First-principles data

crystal	symmetry	system	functional	remark	result
GaAlP2	R3m	Ga vacancy	r²SCAN with HSE06 band edges	further charges may be stable	zero phonon line (hole capture at charge -2) 1.25 eV; relaxation energy (hole capture at charge -2) 0.18 eV; mean phonon energy (hole capture at charge -2) 29 meV; lower bound on the Huang Rhys factor (hole capture at charge -2) 6.2; classical barrier to nonradiative capture (hole capture at charge -2) 1.60 eV; emission peak if radiative (hole capture at charge -2) 1.07 eV
MoWSe4	Cmm2	rhenium dopant on a tungsten site	r²SCAN+rVV10 with HSE06 band edges	-	zero phonon line (hole capture at charge 0) 1.01 eV; relaxation energy (hole capture at charge 0) 0.21 eV; mean phonon energy (hole capture at charge 0) 19 meV; lower bound on the Huang Rhys factor (hole capture at charge 0) 11.1; classical barrier to nonradiative capture (hole capture at charge 0) 0.78 eV; emission peak if radiative (hole capture at charge 0) 0.80 eV
orthorhombic calcium zirconium trioxide	-	fluorine dopant on an oxygen site, on the 8d position, fractional coordinates 0.2, 0.56, 0.7	r²SCAN with HSE06 band edges	further charges may be stable	zero phonon line (hole capture at charge 0) 5.37 eV; mean phonon energy (hole capture at charge 0) 77 meV; emission peak if radiative (hole capture at charge 0) 4.67 eV
AlGaZn3Se6	R3	magnesium dopant on an aluminum site	r²SCAN with HSE06 band edges	further charges may be stable	zero phonon line (electron capture at charge 0) 2.13 eV; relaxation energy (electron capture at charge 0) 0.47 eV; mean phonon energy (electron capture at charge 0) 19 meV; lower bound on the Huang Rhys factor (electron capture at charge 0) 25.4; classical barrier to nonradiative capture (electron capture at charge 0) 1.44 eV; emission peak if radiative (electron capture at charge 0) 1.65 eV
Nb2Li8O9	P-1	fluorine dopant on an oxygen site, atomic position 2i: 0.02, 0.36, 0.86	r²SCAN with HSE06 band edges	further charges may be stable	zero phonon line (hole capture at charge 0) 3.97 eV; relaxation energy (hole capture at charge 0) 1.11 eV; mean phonon energy (hole capture at charge 0) 84 meV; lower bound on the Huang Rhys factor (hole capture at charge 0) 13.3; emission peak if radiative (hole capture at charge 0) 2.85 eV
SnBiSbO6	P312	aluminum dopant on a tin site	r²SCAN with HSE06 band edges	further charges may be stable	zero phonon line (electron capture at charge 0) 3.19 eV; relaxation energy (electron capture at charge 0) 1.22 eV; mean phonon energy (electron capture at charge 0) 53 meV; lower bound on the Huang Rhys factor (electron capture at charge 0) 22.8; classical barrier to nonradiative capture (electron capture at charge 0) 0.80 eV; emission peak if radiative (electron capture at charge 0) 1.97 eV
W2O3(PO4)2	Pnma	interstitial H	r²SCAN with HSE06 band edges	further charges may be stable	zero phonon line (hole capture at charge 0) 3.08 eV; relaxation energy (hole capture at charge 0) 0.64 eV; mean phonon energy (hole capture at charge 0) 111 meV; lower bound on the Huang Rhys factor (hole capture at charge 0) 5.8; classical barrier to nonradiative capture (hole capture at charge 0) 2.33 eV; emission peak if radiative (hole capture at charge 0) 2.44 eV
stibnite diantimony trisulfide	-	oxygen dopant on a sulfur site, 4c site (0.2, 0.25, 0.31)	r²SCAN+rVV10 with HSE06 band edges	further charges may be stable	zero phonon line (hole capture at charge -2) 1.20 eV; relaxation energy (hole capture at charge -2) 0.41 eV; mean phonon energy (hole capture at charge -2) 17 meV; lower bound on the Huang Rhys factor (hole capture at charge -2) 25.1; classical barrier to nonradiative capture (hole capture at charge -2) 0.38 eV; emission peak if radiative (hole capture at charge -2) 0.79 eV
m-lanthanum orthovanadate	-	missing oxygen atom, reduced coordinates (0.39, 0.22, 0.12), position 4e	r²SCAN with HSE06 band edges	further charges may be stable	zero phonon line (hole capture at charge +1) 3.35 eV; relaxation energy (hole capture at charge +1) 0.88 eV; mean phonon energy (hole capture at charge +1) 77 meV; lower bound on the Huang Rhys factor (hole capture at charge +1) 11.4; classical barrier to nonradiative capture (hole capture at charge +1) 1.72 eV; emission peak if radiative (hole capture at charge +1) 2.46 eV
3C-SiC	F-43m	Sc on Si's site	DD-RSH-CAM	further charges may be stable	zero phonon line (electron capture at charge 0) 1.67 eV; relaxation energy (electron capture at charge 0) 0.49 eV; mean phonon energy (electron capture at charge 0) 77 meV; lower bound on the Huang Rhys factor (electron capture at charge 0) 6.4; classical barrier to nonradiative capture (electron capture at charge 0) 0.71 eV; emission peak if radiative (electron capture at charge 0) 1.18 eV
Sr2ScGaO5	Ima2	O vacancy, site 8c at 0.01 0.75 0.25	r²SCAN with HSE06 band edges	further charges may be stable	zero phonon line (hole capture at charge +1) 3.04 eV; relaxation energy (hole capture at charge +1) 1.03 eV; mean phonon energy (hole capture at charge +1) 55 meV; lower bound on the Huang Rhys factor (hole capture at charge +1) 18.7; classical barrier to nonradiative capture (hole capture at charge +1) 0.97 eV; emission peak if radiative (hole capture at charge +1) 2.01 eV
2H-WS2	P63/mmc	interstitial N	DD-RSH-CAM	-	zero phonon line (hole capture at charge -1) 0.82 eV; relaxation energy (hole capture at charge -1) 0.09 eV; mean phonon energy (hole capture at charge -1) 41 meV; lower bound on the Huang Rhys factor (hole capture at charge -1) 2.2; classical barrier to nonradiative capture (hole capture at charge -1) 1.49 eV; emission peak if radiative (hole capture at charge -1) 0.73 eV
AlTbSr2Se5	Cmc21	missing terbium atom	r²SCAN+rVV10 with HSE06 band edges	further charges may be stable	zero phonon line (electron capture at charge -2) 0.99 eV; relaxation energy (electron capture at charge -2) 0.63 eV; mean phonon energy (electron capture at charge -2) 18 meV; lower bound on the Huang Rhys factor (electron capture at charge -2) 35.5; classical barrier to nonradiative capture (electron capture at charge -2) 0.05 eV
NbDySr2O6	P21/c	fluorine dopant on an oxygen site, reduced coordinates (0.18, 0.02, 0.27), position 4e	r²SCAN with HSE06 band edges	further charges may be stable	zero phonon line (hole capture at charge 0) 4.22 eV; relaxation energy (hole capture at charge 0) 1.03 eV; mean phonon energy (hole capture at charge 0) 77 meV; lower bound on the Huang Rhys factor (hole capture at charge 0) 13.4; classical barrier to nonradiative capture (hole capture at charge 0) 2.47 eV; emission peak if radiative (hole capture at charge 0) 3.19 eV
AlInAg2Se4	I-4	tin dopant on an indium site	r²SCAN+rVV10 with HSE06 band edges	-	zero phonon line (hole capture at charge 0) 1.30 eV; relaxation energy (hole capture at charge 0) 0.32 eV; mean phonon energy (hole capture at charge 0) 25 meV; lower bound on the Huang Rhys factor (hole capture at charge 0) 12.9; classical barrier to nonradiative capture (hole capture at charge 0) 0.75 eV; emission peak if radiative (hole capture at charge 0) 0.98 eV
Sc3Ga5O12	Ia-3d	Mn on Sc's site	r²SCAN with HSE06 band edges	further charges may be stable	zero phonon line (electron capture at charge 0) 3.15 eV; relaxation energy (electron capture at charge 0) 1.44 eV; mean phonon energy (electron capture at charge 0) 55 meV; lower bound on the Huang Rhys factor (electron capture at charge 0) 26.0; emission peak if radiative (electron capture at charge 0) 1.71 eV
Mg4Se3S	Pmn21	chromium dopant on a magnesium site, Wyckoff site 2a, x = 0, y = 0.15, z = 0	r²SCAN+rVV10 with HSE06 band edges	-	zero phonon line (electron capture at charge +1) 2.48 eV; relaxation energy (electron capture at charge +1) 0.48 eV; mean phonon energy (electron capture at charge +1) 34 meV; lower bound on the Huang Rhys factor (electron capture at charge +1) 14.2; classical barrier to nonradiative capture (electron capture at charge +1) 2.05 eV; emission peak if radiative (electron capture at charge +1) 1.99 eV
pyrochlore Sc2Si2O7	Fd-3m	interstitial O	r²SCAN with HSE06 band edges	further charges may be stable	zero phonon line (hole capture at charge -1) 3.00 eV; relaxation energy (hole capture at charge -1) 2.35 eV
BaGeTeO6	P-6c2	interstitial H	r²SCAN with HSE06 band edges	further charges may be stable	zero phonon line (hole capture at charge -1) 3.96 eV; relaxation energy (hole capture at charge -1) 1.28 eV; mean phonon energy (hole capture at charge -1) 53 meV; lower bound on the Huang Rhys factor (hole capture at charge -1) 24.0; classical barrier to nonradiative capture (hole capture at charge -1) 1.40 eV; emission peak if radiative (hole capture at charge -1) 2.68 eV
zinc-blende aluminium nitride	-	vanadium dopant on an aluminum site	r²SCAN with HSE06 band edges	-	zero phonon line (electron capture at charge +2) 2.60 eV; relaxation energy (electron capture at charge +2) 0.74 eV; mean phonon energy (electron capture at charge +2) 99 meV; lower bound on the Huang Rhys factor (electron capture at charge +2) 7.5; emission peak if radiative (electron capture at charge +2) 1.86 eV
ScEr3K4O8	R-3m	chromium dopant on a scandium site	r²SCAN with HSE06 band edges	-	zero phonon line (electron capture at charge +1) 3.76 eV; relaxation energy (electron capture at charge +1) 1.14 eV; mean phonon energy (electron capture at charge +1) 63 meV; lower bound on the Huang Rhys factor (electron capture at charge +1) 18.3; classical barrier to nonradiative capture (electron capture at charge +1) 1.50 eV; emission peak if radiative (electron capture at charge +1) 2.62 eV
GaVO4 (gallium orthovanadate)	C2/m	silicon dopant on a gallium site	r²SCAN with HSE06 band edges	further charges may be stable	zero phonon line (hole capture at charge 0) 2.98 eV; relaxation energy (hole capture at charge 0) 0.78 eV; mean phonon energy (hole capture at charge 0) 86 meV; lower bound on the Huang Rhys factor (hole capture at charge 0) 9.0; classical barrier to nonradiative capture (hole capture at charge 0) 1.55 eV; emission peak if radiative (hole capture at charge 0) 2.20 eV
ZnSe2O5 (zinc diselenite)	Pbcn	fluorine dopant on an oxygen site, 4c site (0, 0.43, 0.25)	r²SCAN with HSE06 band edges	-	zero phonon line (hole capture at charge 0) 2.47 eV; relaxation energy (hole capture at charge 0) 1.41 eV; mean phonon energy (hole capture at charge 0) 48 meV; lower bound on the Huang Rhys factor (hole capture at charge 0) 29.3; classical barrier to nonradiative capture (hole capture at charge 0) 0.20 eV; emission peak if radiative (hole capture at charge 0) 1.06 eV
AlZnSbTe	R3m	iron dopant on a zinc site	r²SCAN+rVV10 with HSE06 band edges	-	zero phonon line (hole capture at charge -1) 1.16 eV; relaxation energy (hole capture at charge -1) 0.09 eV; emission peak if radiative (hole capture at charge -1) 1.07 eV; emission width at 300 K (hole capture at charge -1) 0.16 eV